HSE gives K₄Nb₂S₁₁ (#29) a unit-cell volume (Z = 4) of 1851 Å³.

GGA-PBEsol gives ZnInAsS (#160) a unit-cell volume (hexagonal axes, 12 atoms) of 287.4 Å³.